First-principles data

ordered Hf0.5Zr0.5O2 (space group Pc, #7), Al dopant on a Hf site paired with a La dopant on a Zr site (Al_{Hf}–La_{Zr}), an ordered alloy; HSE06 (remark: Al_Hf–La_Zr(0) can rearrange into a lower defect; the host may rearrange around Al_Hf–La_Zr(0); Al_Hf–La_Zr can rearrange into a lower defect); metastable (0/-) CTL above the VBM: 1.80 eV; metastable (0/-) CTL below the CBM: 3.78 eV
cubic Y2O3 (space group Ia-3), Ca on Y's site next to a vacancy of Y; HSE06 (remark: the host may rearrange around Ca_Y–v_Y(-1)); metastable (-/2-) CTL above the VBM: 2.27 eV; metastable (-/2-) CTL below the CBM: 3.39 eV
baddeleyite-type hafnium(IV) oxide, vacancy on the O sublattice paired with a H interstitial defect (V_{O}–H_{i}); HSE06; metastable (3+/2+) CTL above the VBM: 3.53 eV; metastable (3+/2+) CTL below the CBM: 2.15 eV